## BaMgPd2 [R-3m]
r2SCAN results
DOS at the Fermi level: 0.38 per eV per atom

## TiCrB3 [Cmcm]
r2SCAN results
DOS at the Fermi level: 0.46 per eV per atom

## AgZnGa2 [C2/c]
r2SCAN results
DOS at the Fermi level: 0.26 per eV per atom

## Sc8Hf [I4/mmm]
r2SCAN results
DOS at the Fermi level: 1.30 per eV per atom

## ScTa5C6 [C2/m]
r2SCAN results
DOS at the Fermi level: 0.26 per eV per atom

## InTi5S8 [C2/m]
r2SCAN results
DOS at the Fermi level: 0.41 per eV per atom

## Ag5SiTe6 [C2/m]
r2SCAN+rVV10 results
DOS at the Fermi level: 0.44 per eV per atom

## MgHf12In3 [P4/mmm]
r2SCAN results
DOS at the Fermi level: 0.85 per eV per atom

## LaCo2Ga5 [Immm]
r2SCAN results
DOS at the Fermi level: 0.49 per eV per atom

## Mg2Ag9Ga [P4/mmm]
r2SCAN results
DOS at the Fermi level: 0.26 per eV per atom

## WNiP [P-62m]
r2SCAN results
DOS at the Fermi level: 0.80 per eV per atom

## Ca8Au2Bi [C2/m]
r2SCAN results
DOS at the Fermi level: 0.54 per eV per atom

## Y2Rh3Au [R-3m]
r2SCAN results
DOS at the Fermi level: 0.76 per eV per atom

## MnIr2Pt [P4/mmm]
r2SCAN results
DOS at the Fermi level: 0.68 per eV per atom

## Ti4NbIr5 [P4/mmm]
r2SCAN results
DOS at the Fermi level: 0.70 per eV per atom

## LaNiPtAl5 [Imm2]
r2SCAN results
DOS at the Fermi level: 0.29 per eV per atom

## BaPdIn2 [Cmcm]
r2SCAN results
DOS at the Fermi level: 0.43 per eV per atom

## ScZr2Fe4Ge4 [Immm]
r2SCAN results
DOS at the Fermi level: 0.49 per eV per atom

## CaNiNb2N4 [Cmcm]
r2SCAN results
DOS at the Fermi level: 0.31 per eV per atom

## La4Mg5Co2 [P2/m]
r2SCAN results
DOS at the Fermi level: 0.76 per eV per atom

## BaMg3Ir [Pm-3m]
r2SCAN results
DOS at the Fermi level: 0.55 per eV per atom

## bismuth nickel oxide (BiNiO3) [R-3]
r2SCAN+U results
DOS at the Fermi level: 0.27 per eV per atom

## HfNi9Ga2 [P4/mmm]
r2SCAN results
DOS at the Fermi level: 0.60 per eV per atom

## Ti4Ta2In3N3 [C2/c]
r2SCAN results
DOS at the Fermi level: 0.48 per eV per atom

## ScHfCuGa [F-43m]
r2SCAN results
DOS at the Fermi level: 0.51 per eV per atom

## Ca5(O2)(PO4)3 [P63/m]
r2SCAN results
DOS at the Fermi level: 0.052 per eV per atom

## Sr2Ca2CuCo3O12 [Pm]
r2SCAN+U results
DOS at the Fermi level: 0.21 per eV per atom

## ScFe6Ge4 [R-3m]
r2SCAN results
DOS at the Fermi level: 0.26 per eV per atom

## ScNiB3 [Cmcm]
r2SCAN results
DOS at the Fermi level: 0.19 per eV per atom

## Sc3Pd4Ge2Si2 [Immm]
r2SCAN results
DOS at the Fermi level: 0.41 per eV per atom

## Tb4ZrAl15 [R-3m]
r2SCAN results
DOS at the Fermi level: 0.26 per eV per atom

## Ti2MnSi3 [P63/mmc]
r2SCAN results
DOS at the Fermi level: 0.60 per eV per atom